When tetragonal AlIr₂Mn₂Ti₂Si (space group P-4m2, tetragonal) is calculated with r2SCAN meta-GGA, the titanium 3d density of states at the Fermi energy per eV per titanium atom is 0.056, the manganese 3d density of states at the Fermi energy per eV per manganese atom is 0.15, the iridium 5d density of states at the Fermi energy per eV per iridium atom is 0.022, the aluminum 3p density of states at the Fermi energy per eV per aluminum atom is 0.005 and the silicon 3p density of states at the Fermi energy per eV per silicon atom is 0.007.
When Au2GaTa2Se4 (space group P3m1) is calculated with r²SCAN+rVV10, the gold 5d density of states at the Fermi energy per eV per gold atom is 0.092, the gallium 4s density of states at the Fermi energy per eV per gallium atom is 0.12, the gallium 4p density of states at the Fermi energy per eV per gallium atom is 0.33, the tantalum 5d density of states at the Fermi energy per eV per tantalum atom is 1.06 and the selenium 4p density of states at the Fermi energy per eV per selenium atom is 0.15.